Calculated properties

* VReOs6 (space group P-6m2, no. 187): PBEsol net moment 0.00 μB/formula unit